Calculated properties

[DFT (PBEsol)] CrB-type CaSi: unit cell volume (Z = 4) = 184.6 Å³
[SevenNet-0 (machine-learned potential)] HfSi3O8 (Fmm2, #42): unit-cell volume (Z = 4) = 996.1 Å³
[r2SCAN+rVV10] Sc5HfLi4 (P4/mmm): cell volume V = 215.4 Å³, number of formula units Z = 1
[r2SCAN meta-GGA] Mn2Fe5Cu (P4/mmm): unit cell volume (8 atoms) = 99.60 Å³
[DFT-LDA] Ta2CrFe (Fm-3m): unit-cell volume (Z = 4) = 218.9 Å³
[r2SCAN meta-GGA] W2MoN3 (Imm2, #44): unit cell volume (Z = 4) = 245.2 Å³
[PET-OMat-S (machine-learned potential)] ordered PbTe0.5S0.5 (R-3m, #166): cell volume V (hexagonal axes) = 372.2 Å³, number of atoms in the cell = 12
[r2SCAN meta-GGA] Sc3Te2S2 (C2/m): unit-cell volume (14 atoms) = 333.8 Å³, volume per atom = 23.84 Å³
[r2SCAN meta-GGA] Ru2Co (P-6m2, #187): volume of the unit cell = 76.32 Å³, number of formula units Z = 2
[DFT (PBEsol)] Cd5Ag (P-6m2, #187): conventional cell volume = 118.3 Å³, number of formula units Z = 1
[HSE06 hybrid DFT] natalyite (NaVSi2O6): conventional cell volume = 428.8 Å³, number of atoms in the cell = 40
[r2SCAN+rVV10] TlAgI2 (I4/mcm): unit cell volume = 526.7 Å³, number of atoms in the cell = 16
[OFR2] cubic Laves phase TiCr2: cell volume V (24 atoms) = 310.8 Å³, volume per atom = 12.95 Å³
[r2SCAN meta-GGA] CaEu2Cl2F4 (I4/mmm): unit cell volume = 312.1 Å³, number of formula units Z = 2
[r2SCAN meta-GGA] Ho2Ir2Zn (Immm, #71): volume of the conventional unit cell (Z = 2) = 195.7 Å³
[DFT (PBEsol)] Na2MgSe2 (P-4m2, #115): unit cell volume (Z = 1) = 138.8 Å³
[r2SCAN+rVV10] CsNa2SbSe4 (I-42m, #121): conventional cell volume = 526.1 Å³, number of formula units Z = 2
[r2SCAN meta-GGA] In4GaSb5 (Imm2, #44): volume of the conventional unit cell = 677.6 Å³, number of formula units Z = 2
[r2SCAN meta-GGA] LiTiNi2 (Fm-3m): cell volume V = 192.0 Å³, number of atoms in the cell = 16
[HSE06 hybrid DFT] PbGa2O4 (Ama2, #40): cell volume V = 426.4 Å³, number of formula units Z = 4, volume per atom = 15.23 Å³
[r2SCAN meta-GGA] NaCoFeO3 (Cc, #9): conventional cell volume = 305.8 Å³, number of atoms in the cell = 24, volume per atom = 12.74 Å³
[HISS] PrYO2 (R-3m, #166): cell volume V (hexagonal axes, 12 atoms) = 239.5 Å³
[HSE06+D3(BJ)] HfZrTiTe5S (P1, #1): cell volume = 235.7 Å³, number of formula units Z = 1
[r2SCAN meta-GGA] KLa2TaO6 (P21/c, #14): conventional cell volume = 309.8 Å³, number of atoms in the cell = 20
[r2SCAN+rVV10] Th3Ni3As4 (I-43d, #220): cell volume V (40 atoms) = 767.2 Å³
[PET-MAD-S 1.6 (machine-learned potential)] In2GaAsSb2 (I-4m2, #119): volume of the unit cell (Z = 2) = 368.6 Å³, volume per atom = 30.72 Å³
[r2SCAN meta-GGA] NaCl-type VH: unit cell volume (Z = 4) = 60.56 Å³
[DFT (PBE)] WPt3 (P63/mmc, #194): unit-cell volume = 124.7 Å³, number of formula units Z = 2
[r2SCAN meta-GGA] Nb5S4 (I4/m, #87): unit cell volume (Z = 2) = 311.3 Å³
[optB88-vdW] HfSSe (P3m1): unit cell volume (3 atoms) = 71.96 Å³
[r2SCAN meta-GGA] Ta3CrMo2Co3Pt3 (P-1, #2) (remark: doubtful): cell volume V (Z = 1) = 175.1 Å³
[PET-OMAD-S (machine-learned potential)] In3BP3Sb (P3m1, #156): cell volume = 188.9 Å³, number of formula units Z = 1